Simulation summary

## Ni2AlP [P21/c], (010) surface, 5.4 Å film
PBEsol+DMFT results
Sommerfeld parameter γ: 5.292 mJ/(mol K²)

## Hf3Ru4Zn [R-3m]
PBEsol+DMFT results
Sommerfeld parameter γ: 10.080 mJ/(mol K²)

## orthorhombic Al3 Mo1 Pt1 Ti1 [Amm2]
PBEsol+DMFT results
Sommerfeld parameter γ: 4.164 mJ/(mol K²)

## hexagonal Co2 Ni1 Pd1 [P-6m2], (11-20) surface plane, 5.1 Å film
PBEsol+DMFT results
Sommerfeld parameter γ: 171.72 mJ/(mol K²)

## tetragonal La1 Mo1 N2 [P4/mmm]
PBEsol+DMFT results
Sommerfeld parameter γ: 3.640 mJ/(mol K²)

## L10 VRh, +3.38% shear strain between [110] and [001]
PBEsol+DMFT results
Sommerfeld parameter γ: 7.218 mJ/(mol K²)

## monoclinic Ag1 Mo1 [P21/m]
PBEsol+DMFT results
Sommerfeld parameter γ: 3.004 mJ/(mol K²)

## rhombohedral Cu1 O3 Y1 [R-3c]
PBEsol+DMFT results
Sommerfeld parameter γ: 4.210 mJ/(mol K²)

## CoRuPd4Al6 [I4/mmm]
PBEsol+DMFT results
Sommerfeld parameter γ: 9.95 mJ/(mol K²)

## tetragonal Au1 In1 Ni2 Sn2 [P-4m2]
PBEsol+DMFT results
Sommerfeld parameter γ: 7.770 mJ/(mol K²)

## tetragonal Al2 Co1 Cu2 [I4mm]
PBEsol+DMFT results
Sommerfeld parameter γ: 5.635 mJ/(mol K²)

## rhombohedral Au1 Ni1 Pt3 Sc1 [R3m]
PBEsol+DMFT results
Sommerfeld parameter γ: 12.126 mJ/(mol K²)

## hexagonal Ni1 Si1 Zn2 [P63/mmc]
PBEsol+DMFT results
Sommerfeld parameter γ: 3.868 mJ/(mol K²)

## monoclinic As2 Co3 Fe1 La2 N2 [Cm]
PBEsol+DMFT results
Sommerfeld parameter γ: 55.18 mJ/(mol K²)

## tetragonal Al1 Ni2 Ti1 [I4/mmm]
PBEsol+DMFT results
Sommerfeld parameter γ: 10.092 mJ/(mol K²)
experimental value: Al1 Ni2 Ti1 (Heusler, Fm-3m): Sommerfeld coefficient = 13.368 mJ/(mol K²)

## tetragonal Cr1 Ta3 W4 [P4/mmm], (110) surface plane, 4.5 Å film
PBEsol+DMFT results
Sommerfeld parameter γ: 22.472 mJ/(mol K²)

## tetragonal In3 Ti1 [I4/mmm]
PBEsol+DMFT results
Sommerfeld parameter γ: 5.644 mJ/(mol K²)

## tetragonal Cr1 Pt1 [P4/mmm], -3% uniaxial strain along [001], other dimensions held
PBEsol+DMFT results
Sommerfeld parameter γ: 27.18 mJ/(mol K²)

## tetragonal Al1 Ru4 Ti3 [I4/mmm], (100) surface plane, 4.3 Å film
PBEsol+DMFT results
Sommerfeld parameter γ: 25.752 mJ/(mol K²)

## RhCo2Ni [Pmm2], +1.5% biaxial strain in the (001) plane
PBEsol+DMFT results
Sommerfeld parameter γ: 63.96 mJ/(mol K²)

## tetragonal B1 Fe1 Y1 [P4/nmm], at 16 GPa
PBEsol+DMFT results
Sommerfeld parameter γ: 8.208 mJ/(mol K²)

## LiPd2Ni9 [P-3m1]
PBEsol+DMFT results
Sommerfeld parameter γ: 252.1 mJ/(mol K²)

## tetragonal Hf1 O4 V1 [I41md]
PBEsol+DMFT results
Sommerfeld parameter γ: 57.306 mJ/(mol K²)

## trigonal Se3 Te5 Ti3 V1 [P3m1]
PBEsol+DMFT results
Sommerfeld parameter γ: 25.38 mJ/(mol K²)